DFT results

crystal	theory	Gibbs energy of GB segregation [eV]	E_seg,min [eV]	volume change per solute atom [Å^3]
solid solution of manganese in rhodium at a temperature of 550 K	DFT-r2SCAN	-0.131	-0.146	0.008